| formula | symmetry | functional | computed band gap [eV] |
|---|---|---|---|
| Ga₅AgSe₄S₄ | No. 81 | DFT-r2SCAN | 1.4 |